Calculated properties

According to PET-MAD-S 1.6 (machine-learned potential), MgAg2SiTe4 [I-4] has a lowest optical phonon at the zone centre (negative if imaginary) of 30.67 cm⁻¹.

At the r2SCAN+rVV10 level, C$_{14}$H$_{14}$MnN$_4$O$_4$ [Iba2] shows an electron density of states mass of 5.7 m_e, an effective density of conduction states at 300 K of 3.4e+20 per cm³, a distance to the next conduction band of its spin of 0.03 eV, a hole density of states mass of 15 m_e, an effective density of valence states at 300 K of 1.5e+21 per cm³ and a distance to the next valence band of its spin of 0.23 eV.

According to r2SCAN, BiErO$_9$W$_2$ [Pnma] has a mean Bader charge (Er) of 2.32 e, a mean Bader charge (Bi) of 2.00 e, a mean Bader charge (W) of 3.09 e and a mean Bader charge (O) of -1.17 e.

At the r2SCAN level, BaGaSi [P6$_3$/mmc] shows an interband ε2 (0.5 eV) of 1.0, an interband ε2 (0.75 eV) of 2.1, an interband ε2 (1 eV) of 14, an interband ε2 (1.25 eV) of 10, an interband ε2 (1.5 eV) of 8.7 and an interband ε2 (2 eV) of 13.